Computed values

* zinc-blende ZnO: PBE+D3(BJ) conventional cell volume (8 atoms) 96.43 Å³
* orthorhombic La2Zn2Al4SiGe in Amm2, no. 38: hybrid DFT (HSE06) conventional cell volume 395.1 Å³, number of formula units Z 2